Calculated properties

Q: What does r²SCAN+rVV10 give for C$_{10}$H$_{10}$O$_{2}$S$_{2}$ [C2/c, no. 15]?
A: The conduction-band effective mass is 2.60 m0.

Task: estimate the DFT (r2SCAN) result for Ge$_{2}$N$_{4}$OSSi$_{2}$ [Cm, no. 8] (superlattice period 1 + 1).
Answer: conduction-band effective mass 0.42 m0